phonons alone in PBEsol, at 300 K predicts that Sc5MgB4N4 (space group R-3m) has a mean free path of electrons at 300 K of 15.0 nm.

phonons alone in r²SCAN, at 300 K predicts that C2TiV (space group R-3m, rhombohedral) has a mean free path of electrons at 300 K of 4.1 nm and a phonon-limited resistivity at 300 K of 27.63 μΩ cm.